Simulation summary

Crystal  Space group  Method  Remark  Result  lab value
TiKS2  P63/mmc, hexagonal  r²SCAN  -  volumetric mass density 2.99 g/cm3; atomization energy per atom 4.45 eV atom⁻¹; Fermi-level density of states 0.29 per eV per atom  -
LaRaLiCl6  P3, trigonal  r2SCAN+rVV10  -  volumetric mass density 4.20 g/cm3; energy above the convex hull of competing phases 53 meV per atom; atomization energy per atom 4.40 eV atom⁻¹  -
potassium aluminium tungstate  P-3m1, trigonal  GGA-PBE  -  volumetric mass density 4.63 g/cm3; atomization energy per atom 6.23 eV atom⁻¹  -
HgCa3N  Pm-3m, cubic  r²SCAN  -  volumetric mass density 4.79 g/cm3; atomization energy per atom 3.07 eV atom⁻¹; Fermi-level density of states 0.51 per eV per atom  -
RhScNaAs  F-43m, cubic  r2SCAN+rVV10  -  volumetric mass density 6.39 g/cm3; energy above the convex hull of competing phases 339 meV per atom; atomization energy per atom 4.19 eV atom⁻¹  -
BiSrKO3  P-3, trigonal  r²SCAN  -  volumetric mass density 5.50 g/cm3; energy above the convex hull of competing phases -7 meV per atom; atomization energy per atom 4.24 eV atom⁻¹  -
AlCaSiH  P3m1, trigonal  r²SCAN  -  volumetric mass density 2.29 g/cm3; energy above the convex hull of competing phases 5 meV per atom; atomization energy per atom 3.64 eV atom⁻¹  -
CrCoAs  P-62m  r²SCAN  -  volumetric mass density 7.74 g/cm3; energy above the convex hull of competing phases 47 meV per atom; atomization energy per atom 3.92 eV atom⁻¹; Fermi-level density of states 0.37 per eV per atom  -
Be4NbTa  F-43m, cubic  r²SCAN  -  volumetric mass density 7.43 g/cm3; energy above the convex hull of competing phases 32 meV per atom; atomization energy per atom 5.15 eV atom⁻¹; Fermi-level density of states 0.44 per eV per atom  -
Bi3In2Na3  Cmcm, orthorhombic  r2SCAN+rVV10  -  volumetric mass density 6.16 g/cm3; atomization energy per atom 2.35 eV atom⁻¹; Fermi-level density of states 0.08 per eV per atom  -
Rh3FeNdB  P6/mmm, hexagonal  r²SCAN  -  volumetric mass density 9.47 g/cm3; energy above the convex hull of competing phases 33 meV per atom; Fermi-level density of states 0.60 per eV per atom  -
V3Fe3O10  P1, triclinic  r2SCAN+U  -  volumetric mass density 4.84 g/cm3; energy above the convex hull of competing phases 19 meV per atom  -
MnRb2Te2  Ibam, orthorhombic  r2SCAN+rVV10  -  volumetric mass density 4.12 g/cm3; energy above the convex hull of competing phases -34 meV per atom; atomization energy per atom 3.11 eV atom⁻¹  -
SnNb12Ge3  Fm-3, cubic  r²SCAN  -  volumetric mass density 8.63 g/cm3; energy above the convex hull of competing phases 39 meV per atom; atomization energy per atom 6.06 eV atom⁻¹; Fermi-level density of states 1.35 per eV per atom  -
Pt2Li7As3  P-3m1, trigonal  r²SCAN  -  volumetric mass density 6.37 g/cm3; atomization energy per atom 3.26 eV atom⁻¹; Fermi-level density of states 0.28 per eV per atom  -
Hf3N2Cl2  R3m, rhombohedral  r2SCAN+rVV10  -  volumetric mass density 9.85 g/cm3; energy above the convex hull of competing phases 154 meV per atom; atomization energy per atom 6.42 eV atom⁻¹; Fermi-level density of states 0.35 per eV per atom  -
HgCs2O2  I4/mmm, tetragonal  r²SCAN  doubtful  volumetric mass density 5.786 g/cm3  -
MoBe4N4  P63/mmc, hexagonal  r²SCAN  -  volumetric mass density 4.47 g/cm3; atomization energy per atom 5.37 eV atom⁻¹; Fermi-level density of states 0.09 per eV per atom  -
CdMgTe2  R3m  GGA-PBEsol  -  volumetric mass density 4.814 g/cm3; avg. NN distance rNN 2.794 angstrom; a 4.578 angstrom; cell length c 22.34 angstrom; average Mg-site bond length (4 nearest neighbors) 2.788 angstrom  -
Co2NaS2  P-3m1, trigonal  r²SCAN  -  volumetric mass density 4.06 g/cm3; atomization energy per atom 3.92 eV atom⁻¹; Fermi-level density of states 0.135 per eV per atom  -
Co4CaSrAs4  P4/mmm, tetragonal  r²SCAN  -  volumetric mass density 6.41 g/cm3; energy above the convex hull of competing phases 2 meV per atom; atomization energy per atom 4.03 eV atom⁻¹; Fermi-level density of states 0.48 per eV per atom  -
BeB2Se4  P42/m  r²SCAN  -  volumetric mass density 2.90 g/cm3; energy above the convex hull of competing phases 162 meV per atom; atomization energy per atom 4.01 eV atom⁻¹  -
SnV3  Pm-3n, cubic  r²SCAN  -  volumetric mass density 7.10 g/cm3; atomization energy per atom 4.47 eV atom⁻¹; Fermi-level density of states 0.18 per eV per atom  -
Ge3Se2Br2  Pc, monoclinic  r2SCAN+rVV10  -  volumetric mass density 4.94 g/cm3; atomization energy per atom 3.26 eV atom⁻¹  -
VMgS2  R-3m, rhombohedral  r²SCAN  -  volumetric mass density 3.43 g/cm3; energy above the convex hull of competing phases 61 meV per atom; atomization energy per atom 4.51 eV atom⁻¹  -
BiIn6Mg2  P-31m, trigonal  GGA-PBE  -  volumetric mass density 6.51 g/cm3; energy above the convex hull of competing phases 51 meV per atom; atomization energy per atom 2.18 eV atom⁻¹; Fermi-level density of states 0.47 per eV per atom  -
cesium heptafluorotungstate(VI)  R3m, rhombohedral  GGA-PBE  -  volumetric mass density 2.94 g/cm3; energy above the convex hull of competing phases 15 meV per atom; atomization energy per atom 4.71 eV atom⁻¹  -
AgTlS  P4/nmm, tetragonal  r2SCAN+rVV10  -  volumetric mass density 8.24 g/cm3; energy above the convex hull of competing phases 10 meV per atom; atomization energy per atom 3.14 eV atom⁻¹  -
AlEuF5  C2/c, monoclinic  r²SCAN  -  volumetric mass density 4.44 g/cm3; energy above the convex hull of competing phases 42 meV per atom; atomization energy per atom 5.39 eV atom⁻¹  -
bowieite (rhodium sesquisulfide)  -  r²SCAN  -  volumetric mass density 6.37 g/cm3; atomization energy per atom 4.57 eV atom⁻¹  density 6.4 g/cm³ (orthorhombic), cohesive energy 4.61 eV per atom
rock-salt scandium mononitride  -  r²SCAN  -  volumetric mass density 4.30 g/cm3; atomization energy per atom 6.59 eV atom⁻¹  density 4.21 g/cm³ (B1), cohesive energy 6.7 eV per atom (rock-salt)
NiW2B3  Cmcm, orthorhombic  r²SCAN  -  volumetric mass density 13.17 g/cm3; energy above the convex hull of competing phases 121 meV per atom; atomization energy per atom 6.81 eV atom⁻¹; Fermi-level density of states 0.33 per eV per atom  -